DFT results

At the r2SCAN+rVV10 level, Ba(SeH)I in C2/m shows an electron density of states mass of 2.2 m_e, an effective density of conduction states at 300 K of 8.3e+19 per cm³, a distance to the next conduction band of 0.37 eV, a hole mass of 4.1 m_e, a hole density of states mass of 6.0 m_e and an effective density of valence states at 300 K of 3.7e+20 per cm³.

According to r2SCAN shifted to the HSE06 gap, K$_{4}$Nb$_{2}$O$_{7}$ in #12 has an onset of direct absorption at 1 per μm of 5.95 eV, a computed onset above band gap of 0.43 eV, an onset of direct absorption at 10 per μm of 6.19 eV, a direct absorption at 589 nm of 0.00 per μm and an efficiency of an ideal solar cell 0.5 μm thick by direct absorption of 0.0 %.

At the r²SCAN level, SrMgBiH in #129 shows a bulk modulus of 35 GPa.

At the r2SCAN+U level, Fe$_{10}$OF$_{19}$ in #38 shows an elastic constant (C44) of 14.5 GPa, an elastic constant (C55) of 21.6 GPa and an elastic constant (C66) of 38.0 GPa.